First-principles data

crystal, space group, method, formation energy from the elements [eV atom⁻¹], observed
Cd3(BO3)2, C2/m, DFT (r2SCAN), -1.72, -
Hg2SnCl6, "P-1, #2", DFT (r2SCAN), -0.92, -
cubic Laves phase LaAl2, "Fd-3m, #227", LAK, -0.55, "formation enthalpy -36 kcal/mol, or -0.52 eV/atom (298 K)"
Ge2HI, "P3m1, #156", r2SCAN+rVV10, -0.01, -